Computed values

F1 Li1 S1 Sr1 in P4/nmm
functional: HSE06
ΔE$_{f}$: -2.65 eV atom⁻¹